Computed values

At the DFT-r2SCAN level, Cu1 La1 Si1 (Immm) shows an optical absorption per unit volume of a small spherical particle in water between 400 and 700 nm of 16 μm²/μm³ and an optical absorption per unit volume of a small spherical particle in water between 700 and 1350 nm of 6.9 μm²/μm³. According to DFT-r2SCAN, Bi1 O6 Pt3 (Cmmm) has an optical absorption per unit volume of a small spherical particle in water between 400 and 700 nm of 10 μm²/μm³ and an optical absorption per unit volume of a small spherical particle in water between 700 and 1350 nm of 8.0 μm²/μm³. According to DFT-r2SCAN, Eu1 H6 Pt2 (P4/mmm) has an optical absorption per unit volume of a small spherical particle in water between 400 and 700 nm of 49 μm²/μm³ and an optical absorption per unit volume of a small spherical particle in water between 700 and 1350 nm of 2.2 μm²/μm³. At the DFT-r2SCAN level, Au2 Mg1 Mn1 (P4/mmm) shows an optical absorption per unit volume of a small spherical particle in water between 400 and 700 nm of 17 μm²/μm³ and an optical absorption per unit volume of a small spherical particle in water between 700 and 1350 nm of 4.8 μm²/μm³. According to DFT-r2SCAN, Ga2 La2 Rh1 (C2/m) has an optical absorption per unit volume of a small spherical particle in water between 400 and 700 nm of 16 μm²/μm³ and an optical absorption per unit volume of a small spherical particle in water between 700 and 1350 nm of 5.1 μm²/μm³. At the DFT-r2SCAN level, Mn1 Nb1 Rh1 Ru1 (F-43m) shows an optical absorption per unit volume of a small spherical particle in water between 400 and 700 nm of 7.2 μm²/μm³ and an optical absorption per unit volume of a small spherical particle in water between 700 and 1350 nm of 3.5 μm²/μm³. According to DFT-r2SCAN, Ag1 Ir1 La2 Mg4 (Amm2) has an optical absorption per unit volume of a small spherical particle in water between 400 and 700 nm of 19 μm²/μm³ and an optical absorption per unit volume of a small spherical particle in water between 700 and 1350 nm of 5.3 μm²/μm³. At the DFT-r2SCAN level, Al1 Cr1 Fe2 (P4/mmm) shows an optical absorption per unit volume of a small spherical particle in water between 400 and 700 nm of 11 μm²/μm³ and an optical absorption per unit volume of a small spherical particle in water between 700 and 1350 nm of 4.3 μm²/μm³. At the DFT-r2SCAN level, Ag1 Al3 Pt4 Y2 (P-4m2) shows an optical absorption per unit volume of a small spherical particle in water between 400 and 700 nm of 25 μm²/μm³ and an optical absorption per unit volume of a small spherical particle in water between 700 and 1350 nm of 5.0 μm²/μm³. According to DFT-r2SCAN, As1 C2 Sb1 Ti4 (P-6m2) has an optical absorption per unit volume of a small spherical particle in water between 400 and 700 nm of 15 μm²/μm³ and an optical absorption per unit volume of a small spherical particle in water between 700 and 1350 nm of 5.4 μm²/μm³. According to DFT-r2SCAN, Al1 Ni3 Zn2 (P4/mmm) has an optical absorption per unit volume of a small spherical particle in water between 400 and 700 nm of 26 μm²/μm³ and an optical absorption per unit volume of a small spherical particle in water between 700 and 1350 nm of 6.1 μm²/μm³. According to DFT-r2SCAN, Cu5 Ni5 Y2 (Pmmm) has an optical absorption per unit volume of a small spherical particle in water between 400 and 700 nm of 18 μm²/μm³ and an optical absorption per unit volume of a small spherical particle in water between 700 and 1350 nm of 3.8 μm²/μm³. At the DFT-r2SCAN level, Ca3 N8 Nb3 Ti1 (R-3m) shows an optical absorption per unit volume of a small spherical particle in water between 400 and 700 nm of 8.5 μm²/μm³ and an optical absorption per unit volume of a small spherical particle in water between 700 and 1350 nm of 5.6 μm²/μm³. According to DFT-r2SCAN, Ru1 Ta2 W1 (Fm-3m) has an optical absorption per unit volume of a small spherical particle in water between 400 and 700 nm of 8.1 μm²/μm³ and an optical absorption per unit volume of a small spherical particle in water between 700 and 1350 nm of 2.5 μm²/μm³. According to DFT-r2SCAN, Ag4ZnAl7 (P-3m1) has an optical absorption per unit volume of a small spherical particle in water between 400 and 700 nm of 8.2 μm²/μm³ and an optical absorption per unit volume of a small spherical particle in water between 700 and 1350 nm of 1.8 μm²/μm³. At the DFT-r2SCAN level, Al1 Cu3 (Pnma) shows an optical absorption per unit volume of a small spherical particle in water between 400 and 700 nm of 24 μm²/μm³ and an optical absorption per unit volume of a small spherical particle in water between 700 and 1350 nm of 2.2 μm²/μm³. According to DFT-r2SCAN, Ag2 Sn1 Sr5 (I4/mcm) has an optical absorption per unit volume of a small spherical particle in water between 400 and 700 nm of 34 μm²/μm³ and an optical absorption per unit volume of a small spherical particle in water between 700 and 1350 nm of 8.5 μm²/μm³. According to DFT-r2SCAN, Ba1 Pd1 S3 Zr1 (P2₁/m) has an optical absorption per unit volume of a small spherical particle in water between 400 and 700 nm of 6.8 μm²/μm³ and an optical absorption per unit volume of a small spherical particle in water between 700 and 1350 nm of 1.2 μm²/μm³. According to DFT-r2SCAN, In2 Ni9 W1 (P4/mmm) has an optical absorption per unit volume of a small spherical particle in water between 400 and 700 nm of 13 μm²/μm³ and an optical absorption per unit volume of a small spherical particle in water between 700 and 1350 nm of 2.9 μm²/μm³. At the r2SCAN+rVV10 level, Sb3 Te1 (R-3m) shows an optical absorption per unit volume of a small spherical particle in water between 400 and 700 nm of 3.8 μm²/μm³ and an optical absorption per unit volume of a small spherical particle in water between 700 and 1350 nm of 0.81 μm²/μm³. At the DFT-r2SCAN level, In5 Ir1 (Pmma) shows an optical absorption per unit volume of a small spherical particle in water between 400 and 700 nm of 11 μm²/μm³ and an optical absorption per unit volume of a small spherical particle in water between 700 and 1350 nm of 3.3 μm²/μm³. At the DFT-r2SCAN level, Hf2 Rh1 Ti1 (P4/mmm) shows an optical absorption per unit volume of a small spherical particle in water between 400 and 700 nm of 19 μm²/μm³ and an optical absorption per unit volume of a small spherical particle in water between 700 and 1350 nm of 4.0 μm²/μm³. At the DFT-r2SCAN level, NiGa (P6/mmm) shows an optical absorption per unit volume of a small spherical particle in water between 400 and 700 nm of 21 μm²/μm³ and an optical absorption per unit volume of a small spherical particle in water between 700 and 1350 nm of 3.2 μm²/μm³. According to DFT-r2SCAN, Cu2Au8Sn (C2/m) has an optical absorption per unit volume of a small spherical particle in water between 400 and 700 nm of 23 μm²/μm³ and an optical absorption per unit volume of a small spherical particle in water between 700 and 1350 nm of 2.4 μm²/μm³.